## Mo2PtRh (space group I4/mmm)
DFT-LDA results
unit-cell volume (8 atoms): 115.0 Å³
volume per atom: 14.37 Å³

## sphalerite-type cadmium selenide
SCAN+rVV10 results
unit-cell volume: 227.2 Å³
number of atoms in the cell: 8